Computed values

- CrS2 [R3m, no. 160], calculated at 300 K: r²SCAN+rVV10 κph ∥ a 72 W/mK, κL,b 72 W/mK, κL along c 3.3 W/mK
- Au3Tb3Sb4 [I-43d, no. 220]: r2SCAN formation energy -0.96 eV per atom
- cubic TaNaO3: HISS computed direct band gap 5.363 eV [expt.: TaNaO3 (perovskite, Pnma): band gap 4.0 eV (powder, solid-state synthesis at 850 °C)]
- rutile GeO2 [P42/mnm], Sb on Ge's site next to a vacancy of Ge: HSE06 metastable (1-/2-) charge transition level above the VBM 1.37 eV, metastable (1-/2-) charge transition level below the CBM 2.37 eV
- SnAu3Mg2Y3 [Amm2, no. 38]: r2SCAN (remark: metallic, and in good metals electrons carry most of the heat) bulk/shear modulus ratio 2.31, longitudinal sound velocity vL 3.97 km/s, transverse elastic wave velocity vt 2.08 km/s, average speed of sound 2.33 km/s, T_Debye 245 K, amorphous limit of the lattice thermal conductivity 0.56 W/mK
- PdSr2H4 [I4/mmm, no. 139]: PBEsol formation energy -0.57 eV per atom
- TcNaBr5 [C2/c, no. 15]: r²SCAN+rVV10 VB1–VB2 splitting in the spin channel of the VBM 0.18 eV
- Cd2PbSe2Te [P3m1, no. 156], same cell size and shape as PbMg2Se2Te: LDA electronic DOS in a window of about ±0.2 eV centered on the Fermi energy 0.105 states/eV per atom